We ran r2SCAN on MnAs2 (C2/m) and found that its magnetic moment per atom is 0.00 μB/atom. When K7Tl3Hg9MoS20 (C2) is calculated with r2SCAN+rVV10, the magnetic moment per atom is 0.00 μB/atom. When HfSe2S (P21/m) is calculated with r2SCAN, the magnetic moment per atom is 0.00 μB/atom. When Ce7Ni3 (P63mc) is calculated with PBE, the magnetic moment per atom is 0.00 μB/atom. When Rb4NpF10 (I4/m) is calculated with r2SCAN, the magnetic moment per atom is 0.00 μB/atom. When vanadium monoselenide (P63/mmc) (+2% uniaxial deformation along [0001], cell otherwise fixed) is calculated with WC (remark: not the ground state), the magnetic moment per atom is 1.34 μB/atom. When SrTiTeO5 (P4/mmm) is calculated with r2SCAN, the magnetic moment per atom is 0.00 μB/atom. We ran r2SCAN on MnNiPd3 (Cmcm) and found that its magnetic moment per atom is 0.00 μB/atom. We ran mBEEF on FePtSi2 (P4/mmm) and found that its magnetic moment per atom is 0.38 μB/atom. When RbNaMoF6 (P312) is calculated with LDA, the magnetic moment per atom is 0.22 μB/atom. When Pb2NiCl6 (P21/c) is calculated with r2SCAN+U+rVV10, the magnetic moment per atom is 0.00 μB/atom. When Co2RhIr2 (Cmmm) is calculated with r2SCAN, the magnetic moment per atom is 0.00 μB/atom. When NdZn11 (Pm-3m) is calculated with r2SCAN (remark: 4f moments left out), the magnetic moment per atom is 0.00 μB/atom. We ran rev-vdW-DF2+SOC on Cu2CrCl6 (R3) and found that its magnetic moment per atom is 0.22 μB/atom. When Sc2MnGe2 (C2/m) is calculated with r2SCAN, the magnetic moment per atom is 0.00 μB/atom. When Y6Si2Bi (Immm) is calculated with r2SCAN, the magnetic moment per atom is 0.00 μB/atom. We ran N12 on ZrMn2Zn3 (P4/mmm) (biaxial ε_∥ = -1%, (001) plane) and found that its magnetic moment per atom is 0.00 μB/atom. When Ba4Ir3O10 (Cmce) is calculated with r2SCAN (remark: the magnetic order is undecided), the magnetic moment per atom is 0.06 μB/atom. We ran r2SCAN on VSiAs (P4/nmm) and found that its magnetic moment per atom is 0.00 μB/atom. When Sr2CuFeO3S (P4/nmm) is calculated with r2SCAN, the magnetic moment per atom is 0.00 μB/atom. We ran HSE06 on FeAg2CuO4 (P2/m) (remark: doubtful) and found that its magnetic moment per atom is 0.12 μB/atom. When FeNiSi4 (I41/amd) is calculated with r2SCAN, the magnetic moment per atom is 0.00 μB/atom. When Ba2MoO4 (I4/mmm) is calculated with r2SCAN, the magnetic moment per atom is 0.00 μB/atom. We ran r2SCAN on Hf4Ni3CuSn4 (P-43m) and found that its magnetic moment per atom is 0.00 μB/atom. We ran r2SCAN+U on Rb2CrCl2F4 (I4/mmm) and found that its magnetic moment per atom is 0.00 μB/atom. We ran r2SCAN+rVV10 on Pb26BeS27 (P3m1) and found that its magnetic moment per atom is 0.00 μB/atom. When Cs2AgCuF6 (I4/mmm) is calculated with r2SCAN, the magnetic moment per atom is 0.00 μB/atom. When LuCuB5O10 (Ibam) is calculated with r2SCAN, the magnetic moment per atom is 0.06 μB/atom. We ran r2SCAN on Ni5Ga2Al (Cmmm) and found that its magnetic moment per atom is 0.00 μB/atom. When lithium hexahydridoplatinate(IV) (Fm-3m) is calculated with r2SCAN, the magnetic moment per atom is 0.00 μB/atom. When Mn5Fe4Ni (P4/mmm) is calculated with PBEsol, the magnetic moment per atom is 1.64 μB/atom. We ran r2SCAN+rVV10 on Cs2ScPuBr6 (Fm-3m) and found that its magnetic moment per atom is 0.70 μB/atom.